First-principles data

crystal, symmetry, theory, result
potassium mercury arsenide (K4HgAs2), R-3m, DFT-r2SCAN, "cell volume V (hexagonal axes, Z = 3) 800.5 Å³"
NaBF4, I-42m, DFT-PBE, cell volume V (12 atoms) 152.0 Å³
MnCo6, C2/m, SevenNet-l3i5 (machine-learned potential), cell volume V (Z = 2) 150.7 Å³
mercury aluminum tungsten oxide (HgAlW2O8), C2/c, PET-MAD-S 1.6 (machine-learned potential), cell volume V 556.8 Å³; number of formula units Z 4
CuPt-ordered Ga0.5Al0.5As, R3m, DFT-PBE, cell volume V (hexagonal axes) 285.4 Å³; number of atoms in the cell 12; volume per atom 23.79 Å³
WMoN2, Imm2, SevenNet-l3i5 (machine-learned potential), cell volume V (16 atoms) 163.7 Å³; volume per atom 10.23 Å³
theta-TaN, P-6m2, AM05, cell volume V (Z = 1) 21.24 Å³; volume per atom 10.62 Å³
K-Sr-Mg-Bi compound K2SrMgBi2, P-4m2, DFT (LDA), cell volume V (Z = 1) 218.6 Å³